Calculated properties

Calculations on Sn₂MgScLa (space group No. 119) with r2SCAN yield a ρλ along the worst axis of 43.7 ×10⁻¹⁶ Ω m². With r2SCAN, we obtain for MoRh₂O₆ (space group No. 136) a ρλ along the worst axis of 70.3 ×10⁻¹⁶ Ω m².